DFT results

Within PET-OMat-S (machine-learned potential), SnSiC in I-4m2 is found to have a conventional cell volume of 203.8 Å³, a number of atoms in the cell of 12 and a volume per atom of 16.99 Å³.
Within r2SCAN+D3(BJ), Ti2TaSe6 in C2/m is found to have a unit-cell volume (Z = 2) of 404.6 Å³.